When F6 Tl1 U1 [R-3, rhombohedral] is calculated with HISS (remark: doubtful), the C44 is 3.54 GPa, the νH is 0.260, the vL (polycrystal) is 1.615 km s⁻¹, the transverse sound velocity vt of the polycrystalline aggregate is 0.919 km s⁻¹ and the elastic Debye temperature θD is 113.9 K.

We ran r²SCAN on Ga2 Ti3 Zn4 [C2/m, monoclinic] and found that its mean Bader charge on titanium atoms is 1.17 e, its mean Bader charge on zinc atoms is -0.51 e and its mean Bader charge on gallium atoms is -0.72 e.

We ran r²SCAN+rVV10 on As1 Bi3 La6 Te2 [C2/m, monoclinic] and found that its heat of formation is -1.6 eV/atom.

When the Y-vacancy pair (YAl–VAl) in alpha-aluminium oxide [R-3c, rhombohedral] is calculated with HSE06 (remark: Y_Al–v_Al can rearrange into a lower defect; shallow levels aren't counted), the most negative stable charge state is -3 e.

We ran r²SCAN+rVV10 on La2 Pu1 Rb3 Se6 [C2/m, monoclinic] and found that its ΔE_hull is 1 meV/atom, its atomisation energy per atom is 4.57 eV/atom, its ρ is 5.25 g/cm³ and its formation energy per atom including spin-orbit coupling is -1.991 eV/atom.

We ran r²SCAN on C3 Nb4 S1 [P6₃/mmc, hexagonal] and found that its bulk resistivity times mean free path along the axis where the product is largest is 27.1 ×10⁻¹⁶ Ω m².

When p-type carriers in Al1 Mg1 S7 Y3 [P6₃, hexagonal] is calculated with HSE06 with spin–orbit coupling, the Seebeck coefficient S at T = 900 K and doping concentration 1e+18 cm⁻³ is 679 μV/K, the Seebeck coefficient S at T = 900 K and doping concentration 1e+19 cm⁻³ is 481 μV/K, the Seebeck coefficient S at T = 900 K and doping concentration 1e+20 cm⁻³ is 287 μV/K and the Seebeck coefficient S at T = 900 K and doping concentration 1e+21 cm⁻³ is 113 μV/K.

We ran HSE06 on gehlenite (dicalcium aluminosilicate) and found that its optical permittivity ε_opt is 2.77, its index of refraction is 1.66, its optical anisotropy Δn is 0.023, its normal-incidence reflectance below the band gap is 0.062 and its electronic polarisability is 13.1 Å³ per formula unit. Experimentally, it has a refractive index of 1.669 (gehlenite, at 589 nm) and a size of the birefringence of 0.011 (gehlenite, at 589 nm, approximate value).

We ran r²SCAN+rVV10 on the cubic Co₂MnGe (100)/cubic barium zirconate (100) interface, lattice match 2 and found that its minimum interfacial distance is 1.93 Å and its interface dipole (ID) is 1.19 eV.

When Sn on Sb's site in NbFeSb [F-43m] (in the growth that favours it most) is calculated with r²SCAN with HSE06 band edges, the ΔEf(q = 0) with the Fermi energy at the VBM is 0.94 eV and the ΔEf(q = -1) with the Fermi energy at the VBM is 0.95 eV.

We ran r²SCAN on Mn1 Nb1 P1 [P-62m, hexagonal] and found that its mean Nb Bader volume is 13.5 Å3, its mean Mn Bader volume is 10.8 Å3 and its mean P Bader volume is 16.5 Å3.

We ran HSE06 with spin–orbit coupling on holes in Ba2BiSbS5 [Cmc21] and found that its Seebeck coefficient S at room temperature and doping concentration 1e+18 cm⁻³ is 401 μV/K, its Seebeck coefficient S at room temperature and doping concentration 1e+19 cm⁻³ is 326 μV/K, its Seebeck coefficient S at room temperature and doping concentration 1e+20 cm⁻³ is 132 μV/K and its Seebeck coefficient S at room temperature and doping concentration 1e+21 cm⁻³ is 11 μV/K.

We ran LDA on TiAgF6 [P-1] and found that its largest atomic spin magnetic moment is 0.567 μB.

When Fe3 Mg1 O4 [Pm-3m, cubic] (spins parallel) is calculated with SCAN+rVV10, the calculated E_gap is 0.0 eV.

We ran r²SCAN on La3 N2 S1 [P-3m1, trigonal] and found that its Fermi-level density of states is 0.22 per eV per atom.

We ran r²SCAN+rVV10 on In1 Pa1 S5 Tl2 [Cmc2₁, orthorhombic] and found that its ΔE_hull is 41 meV/atom, its atomisation energy per atom is 4.34 eV/atom, its ρ is 6.32 g/cm³ and its formation energy per atom including spin-orbit coupling is -1.021 eV/atom.